DFT results

Formula & Symmetry & Functional & La 5d PDOS per atom integrated over occupied states & Occupied La 5d band center relative to the valence band maximum [eV] & La 4f PDOS per atom integrated over occupied states & Occupied La 4f band center relative to the valence band maximum [eV] & O 2p PDOS per atom integrated over occupied states & Occupied O 2p band center relative to the valence band maximum [eV] \\
\hline
orthorhombic ILaO$_2$Sr & Cmcm, #63 & r2SCAN+rVV10 & 1.4 & -1.62 & 0.2 & -0.75 & 4.9 & -0.97 \\